DFT results

Ca2 In1 La1 S1 Se3 (space group No. 6); r2SCAN meta-GGA; volume of the unit cell (Z = 1): 222.7 Å³; volume per atom: 27.84 Å³
Al1 Cu1 Mg4 (space group No. 97); PET-OMat-S (machine-learned potential); volume of the unit cell (Z = 2): 235.3 Å³
As1 Ga1 In2 P2 (space group No. 5); r2SCAN meta-GGA; volume of the unit cell: 590.9 Å³; number of atoms in the cell: 24
O1 Ti4 (space group No. 221); HSE06 hybrid DFT; volume of the unit cell: 70.51 Å³; number of atoms in the cell: 5
Sc2Al (space group I4/mmm); HISS+SOC; volume of the unit cell (6 atoms): 128.0 Å³
ScZn11Al (space group Imm2); r2SCAN meta-GGA; volume of the unit cell: 386.1 Å³; number of formula units Z: 2; volume per atom: 14.85 Å³
Nb2 Pd2 Pt1 (space group No. 63); DFT (PBEsol); volume of the unit cell: 311.6 Å³; number of atoms in the cell: 20; volume per atom: 15.58 Å³
As1 Ga3 In1 N3 (space group No. 8); GFN1-xTB (tight binding); volume of the unit cell (Z = 2): 253.5 Å³